magnesium scandium sulfide (MgSc2S4) (space group Fd-3m, no. 227) by DFT (r2SCAN) → vibrational contribution to the entropy at 50 K 10.5 J/(mol K), vibrational contribution to the entropy at 100 K 44.8 J/(mol K), vibrational contribution to the entropy at 200 K 121.1 J/(mol K), vibrational contribution to the entropy at 298 K 179.9 J/(mol K), vibrational contribution to the entropy at 600 K 294.7 J/(mol K), vibrational contribution to the entropy at 1000 K 382.2 J/(mol K)
Zn2GaCr3Te8 (space group R-3m, no. 166) by r2SCAN+rVV10 → vibrational contribution to the entropy at 50 K 73 J/(mol K), vibrational contribution to the entropy at 100 K 207 J/(mol K), vibrational contribution to the entropy at 200 K 407 J/(mol K), vibrational contribution to the entropy at 298 K 538 J/(mol K), vibrational contribution to the entropy at 600 K 777 J/(mol K), vibrational contribution to the entropy at 1000 K 953 J/(mol K)
K2PtCl6-type rubidium hexachlorotitanate(IV) (Rb2TiCl6) by r2SCAN+rVV10 → vibrational contribution to the entropy at 50 K 60.3 J/(mol K), vibrational contribution to the entropy at 100 K 144.9 J/(mol K), vibrational contribution to the entropy at 200 K 268.2 J/(mol K), vibrational contribution to the entropy at 298 K 350.1 J/(mol K), vibrational contribution to the entropy at 600 K 502.2 J/(mol K), vibrational contribution to the entropy at 1000 K 615.6 J/(mol K)
cesium enneachlorodithallate(III) (Cs3Tl2Cl9) (space group R-3c, no. 167) by r2SCAN+rVV10 → vibrational contribution to the entropy at 50 K 133 J/(mol K), vibrational contribution to the entropy at 100 K 290 J/(mol K), vibrational contribution to the entropy at 200 K 498 J/(mol K), vibrational contribution to the entropy at 298 K 630 J/(mol K), vibrational contribution to the entropy at 600 K 871 J/(mol K), vibrational contribution to the entropy at 1000 K 1047 J/(mol K)
Rb3Li2GaMo4O16 (space group I-42d) by DFT (r2SCAN) → vibrational contribution to the entropy at 50 K 109 J/(mol K), vibrational contribution to the entropy at 100 K 255 J/(mol K), vibrational contribution to the entropy at 200 K 494 J/(mol K), vibrational contribution to the entropy at 298 K 673 J/(mol K), vibrational contribution to the entropy at 600 K 1056 J/(mol K), vibrational contribution to the entropy at 1000 K 1368 J/(mol K)
BaSr3S4 (space group Cmmm, no. 65) by r2SCAN+rVV10 → vibrational contribution to the entropy at 50 K 28.8 J/(mol K), vibrational contribution to the entropy at 100 K 96.8 J/(mol K), vibrational contribution to the entropy at 200 K 206.4 J/(mol K), vibrational contribution to the entropy at 298 K 280.0 J/(mol K), vibrational contribution to the entropy at 600 K 416.0 J/(mol K), vibrational contribution to the entropy at 1000 K 516.8 J/(mol K)
barium ferroniobate (Ba2FeNbO6) (space group P63/mmc, no. 194) by r2SCAN+U → vibrational contribution to the entropy at 50 K 18 J/(mol K), vibrational contribution to the entropy at 100 K 65 J/(mol K), vibrational contribution to the entropy at 200 K 160 J/(mol K), vibrational contribution to the entropy at 298 K 235 J/(mol K), vibrational contribution to the entropy at 600 K 391 J/(mol K), vibrational contribution to the entropy at 1000 K 514 J/(mol K)
Pb3ZrTi2O9 (space group Pmm2, no. 25) by DFT (r2SCAN) → vibrational contribution to the entropy at 50 K 52 J/(mol K), vibrational contribution to the entropy at 100 K 132 J/(mol K), vibrational contribution to the entropy at 200 K 278 J/(mol K), vibrational contribution to the entropy at 298 K 390 J/(mol K), vibrational contribution to the entropy at 600 K 622 J/(mol K), vibrational contribution to the entropy at 1000 K 807 J/(mol K)
CsAu3Se2 (space group P-3m1, no. 164) by r2SCAN+rVV10 → vibrational contribution to the entropy at 50 K 90.0 J/(mol K), vibrational contribution to the entropy at 100 K 163.8 J/(mol K), vibrational contribution to the entropy at 200 K 255.6 J/(mol K), vibrational contribution to the entropy at 298 K 313.2 J/(mol K), vibrational contribution to the entropy at 600 K 415.8 J/(mol K), vibrational contribution to the entropy at 1000 K 492.0 J/(mol K)
ScVCo2Sb2 (space group Pmn21, no. 31) by DFT (r2SCAN) → vibrational contribution to the entropy at 50 K 10.2 J/(mol K), vibrational contribution to the entropy at 100 K 45.0 J/(mol K), vibrational contribution to the entropy at 200 K 116.4 J/(mol K), vibrational contribution to the entropy at 298 K 169.2 J/(mol K), vibrational contribution to the entropy at 600 K 268.8 J/(mol K), vibrational contribution to the entropy at 1000 K 344.4 J/(mol K)
Ba2Mn(OH)6 (space group P21/c, no. 14) by r2SCAN+U → vibrational contribution to the entropy at 50 K 28 J/(mol K), vibrational contribution to the entropy at 100 K 88 J/(mol K), vibrational contribution to the entropy at 200 K 201 J/(mol K), vibrational contribution to the entropy at 298 K 291 J/(mol K), vibrational contribution to the entropy at 600 K 483 J/(mol K), vibrational contribution to the entropy at 1000 K 640 J/(mol K)
AlTa2O6 (space group P42/mnm, no. 136) by DFT (r2SCAN) → vibrational contribution to the entropy at 50 K 8.1 J/(mol K), vibrational contribution to the entropy at 100 K 32.4 J/(mol K), vibrational contribution to the entropy at 200 K 93.6 J/(mol K), vibrational contribution to the entropy at 298 K 150.3 J/(mol K), vibrational contribution to the entropy at 600 K 281.7 J/(mol K), vibrational contribution to the entropy at 1000 K 389.7 J/(mol K)